Simulation summary

With r²SCAN+U, we obtain for NiNa₂F₅ in C2/c a vibrational contribution to the free energy at 50 K of 51 meV/atom, a vibrational contribution to the free energy at 100 K of 49 meV/atom, a vibrational contribution to the free energy at 200 K of 37 meV/atom, a vibrational contribution to the free energy at 298 K of 16 meV/atom, a vibrational contribution to the free energy at 600 K of -87 meV/atom and a vibrational contribution to the free energy at 1000 K of -281 meV/atom. With r²SCAN+rVV10, we obtain for As4S4 in C2/c a vibrational contribution to the free energy at 50 K of 37 meV/atom, a vibrational contribution to the free energy at 100 K of 32 meV/atom, a vibrational contribution to the free energy at 200 K of 12 meV/atom, a vibrational contribution to the free energy at 298 K of -18 meV/atom, a vibrational contribution to the free energy at 600 K of -151 meV/atom and a vibrational contribution to the free energy at 1000 K of -385 meV/atom. Calculations on Fe(N2H5)2(SO4)2 in P-1 with r²SCAN+U+rVV10 yield a vibrational contribution to the free energy at 50 K of 196 meV/atom, a vibrational contribution to the free energy at 100 K of 195 meV/atom, a vibrational contribution to the free energy at 200 K of 189 meV/atom, a vibrational contribution to the free energy at 298 K of 179 meV/atom, a vibrational contribution to the free energy at 600 K of 126 meV/atom and a vibrational contribution to the free energy at 1000 K of 16 meV/atom. Calculations on Mg5NiO6 in C2/m with r²SCAN+U yield a vibrational contribution to the free energy at 50 K of 72 meV/atom, a vibrational contribution to the free energy at 100 K of 72 meV/atom, a vibrational contribution to the free energy at 200 K of 67 meV/atom, a vibrational contribution to the free energy at 298 K of 56 meV/atom, a vibrational contribution to the free energy at 600 K of -13 meV/atom and a vibrational contribution to the free energy at 1000 K of -161 meV/atom. With DFT-r2SCAN, we obtain for Fe₃Ge₂ in R-3m a vibrational contribution to the free energy at 50 K of 36 meV/atom, a vibrational contribution to the free energy at 100 K of 34 meV/atom, a vibrational contribution to the free energy at 200 K of 19 meV/atom, a vibrational contribution to the free energy at 298 K of -6 meV/atom, a vibrational contribution to the free energy at 600 K of -125 meV/atom and a vibrational contribution to the free energy at 1000 K of -342 meV/atom. With DFT-r2SCAN, we obtain for ordered Zr₀.₂₅Ti₀.₇₅N in Pm-3m a vibrational contribution to the free energy at 50 K of 67 meV/atom, a vibrational contribution to the free energy at 100 K of 67 meV/atom, a vibrational contribution to the free energy at 200 K of 60 meV/atom, a vibrational contribution to the free energy at 298 K of 46 meV/atom, a vibrational contribution to the free energy at 600 K of -34 meV/atom and a vibrational contribution to the free energy at 1000 K of -195 meV/atom. With r²SCAN+U, we obtain for RhFeF₆ in R-3 a vibrational contribution to the free energy at 50 K of 58 meV/atom, a vibrational contribution to the free energy at 100 K of 56 meV/atom, a vibrational contribution to the free energy at 200 K of 47 meV/atom, a vibrational contribution to the free energy at 298 K of 29 meV/atom, a vibrational contribution to the free energy at 600 K of -64 meV/atom and a vibrational contribution to the free energy at 1000 K of -244 meV/atom. Calculations on SnPdSe₃ in C2/m with r²SCAN+rVV10 yield a vibrational contribution to the free energy at 50 K of 26 meV/atom, a vibrational contribution to the free energy at 100 K of 20 meV/atom, a vibrational contribution to the free energy at 200 K of -3 meV/atom, a vibrational contribution to the free energy at 298 K of -38 meV/atom, a vibrational contribution to the free energy at 600 K of -189 meV/atom and a vibrational contribution to the free energy at 1000 K of -447 meV/atom. Calculations on pyrite-type MgSe₂ in Pa-3 with DFT-r2SCAN yield a vibrational contribution to the free energy at 50 K of 31 meV/atom, a vibrational contribution to the free energy at 100 K of 27 meV/atom, a vibrational contribution to the free energy at 200 K of 9 meV/atom, a vibrational contribution to the free energy at 298 K of -21 meV/atom, a vibrational contribution to the free energy at 600 K of -155 meV/atom and a vibrational contribution to the free energy at 1000 K of -392 meV/atom. With r²SCAN+U, we obtain for UTl₂KI₆ in R3 a vibrational contribution to the free energy at 50 K of 6 meV/atom, a vibrational contribution to the free energy at 100 K of -8 meV/atom, a vibrational contribution to the free energy at 200 K of -53 meV/atom, a vibrational contribution to the free energy at 298 K of -111 meV/atom, a vibrational contribution to the free energy at 600 K of -332 meV/atom and a vibrational contribution to the free energy at 1000 K of -685 meV/atom. Calculations on double perovskite RuNiLa₂O₆ with r²SCAN+U yield a vibrational contribution to the free energy at 50 K of 56 meV/atom, a vibrational contribution to the free energy at 100 K of 54 meV/atom, a vibrational contribution to the free energy at 200 K of 43 meV/atom, a vibrational contribution to the free energy at 298 K of 24 meV/atom, a vibrational contribution to the free energy at 600 K of -73 meV/atom and a vibrational contribution to the free energy at 1000 K of -258 meV/atom. With r²SCAN+U, we obtain for chromium difluoride in P2₁/c a vibrational contribution to the free energy at 50 K of 49 meV/atom, a vibrational contribution to the free energy at 100 K of 47 meV/atom, a vibrational contribution to the free energy at 200 K of 34 meV/atom, a vibrational contribution to the free energy at 298 K of 12 meV/atom, a vibrational contribution to the free energy at 600 K of -94 meV/atom and a vibrational contribution to the free energy at 1000 K of -293 meV/atom. Calculations on CoNiGeO₄ in Imma with r²SCAN+U yield a vibrational contribution to the free energy at 50 K of 70 meV/atom, a vibrational contribution to the free energy at 100 K of 69 meV/atom, a vibrational contribution to the free energy at 200 K of 62 meV/atom, a vibrational contribution to the free energy at 298 K of 48 meV/atom, a vibrational contribution to the free energy at 600 K of -31 meV/atom and a vibrational contribution to the free energy at 1000 K of -190 meV/atom. Calculations on In3ZrF7 in P1 with r²SCAN+rVV10 yield a vibrational contribution to the free energy at 50 K of 34 meV/atom, a vibrational contribution to the free energy at 100 K of 28 meV/atom, a vibrational contribution to the free energy at 200 K of 5 meV/atom, a vibrational contribution to the free energy at 298 K of -28 meV/atom, a vibrational contribution to the free energy at 600 K of -172 meV/atom and a vibrational contribution to the free energy at 1000 K of -420 meV/atom. Calculations on Zr₃N₂ in Immm with DFT-r2SCAN yield a vibrational contribution to the free energy at 50 K of 56 meV/atom, a vibrational contribution to the free energy at 100 K of 55 meV/atom, a vibrational contribution to the free energy at 200 K of 45 meV/atom, a vibrational contribution to the free energy at 298 K of 27 meV/atom, a vibrational contribution to the free energy at 600 K of -68 meV/atom and a vibrational contribution to the free energy at 1000 K of -249 meV/atom. Calculations on TaCu₃Se₃S in R3m with DFT-r2SCAN yield a vibrational contribution to the free energy at 50 K of 30 meV/atom, a vibrational contribution to the free energy at 100 K of 25 meV/atom, a vibrational contribution to the free energy at 200 K of 5 meV/atom, a vibrational contribution to the free energy at 298 K of -27 meV/atom, a vibrational contribution to the free energy at 600 K of -166 meV/atom and a vibrational contribution to the free energy at 1000 K of -411 meV/atom. Calculations on Mg₂Ge₂As₃P in C2 with DFT-r2SCAN yield a vibrational contribution to the free energy at 50 K of 38 meV/atom, a vibrational contribution to the free energy at 100 K of 34 meV/atom, a vibrational contribution to the free energy at 200 K of 18 meV/atom, a vibrational contribution to the free energy at 600 K of -132 meV/atom and a vibrational contribution to the free energy at 1000 K of -353 meV/atom. Calculations on indium(II) chloride in Pnna with r²SCAN+rVV10 yield a vibrational contribution to the free energy at 50 K of 21 meV/atom, a vibrational contribution to the free energy at 100 K of 12 meV/atom, a vibrational contribution to the free energy at 200 K of -20 meV/atom, a vibrational contribution to the free energy at 298 K of -63 meV/atom, a vibrational contribution to the free energy at 600 K of -238 meV/atom and a vibrational contribution to the free energy at 1000 K of -529 meV/atom. With r²SCAN+rVV10, we obtain for Sr₃SbN in P6₃/mmc a vibrational contribution to the free energy at 50 K of 30 meV/atom, a vibrational contribution to the free energy at 100 K of 24 meV/atom, a vibrational contribution to the free energy at 200 K of 1 meV/atom, a vibrational contribution to the free energy at 298 K of -33 meV/atom, a vibrational contribution to the free energy at 600 K of -180 meV/atom and a vibrational contribution to the free energy at 1000 K of -434 meV/atom. With DFT-r2SCAN, we obtain for monoclinic cobalt diarsenide a vibrational contribution to the free energy at 50 K of 41 meV/atom, a vibrational contribution to the free energy at 100 K of 39 meV/atom, a vibrational contribution to the free energy at 200 K of 26 meV/atom, a vibrational contribution to the free energy at 298 K of 4 meV/atom, a vibrational contribution to the free energy at 600 K of -107 meV/atom and a vibrational contribution to the free energy at 1000 K of -313 meV/atom. With r²SCAN+U, we obtain for Mn6OF11 in C2 a vibrational contribution to the free energy at 50 K of 45 meV/atom, a vibrational contribution to the free energy at 100 K of 43 meV/atom, a vibrational contribution to the free energy at 200 K of 30 meV/atom, a vibrational contribution to the free energy at 298 K of 8 meV/atom, a vibrational contribution to the free energy at 600 K of -100 meV/atom and a vibrational contribution to the free energy at 1000 K of -302 meV/atom. Calculations on Pd₂Te₃ in P-3m1 with r²SCAN+rVV10 yield a vibrational contribution to the free energy at 50 K of 20 meV/atom, a vibrational contribution to the free energy at 100 K of 13 meV/atom, a vibrational contribution to the free energy at 200 K of -14 meV/atom, a vibrational contribution to the free energy at 298 K of -53 meV/atom, a vibrational contribution to the free energy at 600 K of -217 meV/atom and a vibrational contribution to the free energy at 1000 K of -495 meV/atom.